Computed values

[PBEsol] RbBr [P6₃/mmc, no. 194]: ΔH_f = -1.81 eV per atom; vs expt.: RbBr (Fm-3m): formation enthalpy -389 kJ/mol, or -2.02 eV/atom (298 K)
[LDA] TlP₆Br [Pc, no. 7]: ΔH_f = -0.12 eV per atom
[r2SCAN] YRhTe [Pnma, no. 62]: ΔH_f = -1.11 eV per atom
[SevenNet-l3i5 (machine-learned potential)] ordered W₀.₂₅Mo₀.₇₅ [P2/m, no. 10]: ΔH_f = -0.03 eV per atom
[r²SCAN+rVV10] CsNaPdP₂ [C2/m, no. 12]: ΔH_f = -0.55 eV per atom
[r2SCAN] NaBa2CuO4 [P4/mmm]: ΔH_f = -1.99 eV per atom
[MACE-MPA-0 (machine-learned potential)] SnSb₂Te₄ [R3̄m, no. 166] (remark: doubtful: it includes the strain energy of another functional's geometry): ΔH_f = -0.20 eV per atom; vs expt.: formation enthalpy -140.4 kJ/mol (298 K, EMF)
[r²SCAN+D4] AlSiCN [P3m1, no. 156]: ΔH_f = -0.97 eV per atom